Calculated properties

| Crystal | Symmetry | Theory | Result |
|---|---|---|---|
| BaIn4 | I4/mmm | DFT (r2SCAN) | unit cell volume (Z = 2) 302.8 Å³ |
| W5MoN6 | P3m1 | optB88-vdW | unit cell volume 142.9 Å³; number of formula units Z 1 |